crystal	space group	theory	lattice constant a [Å]	lattice constant b [Å]	lattice constant c [Å]
ScGaAlN3	Cmc21	r2SCAN	3.261	17.32	5.047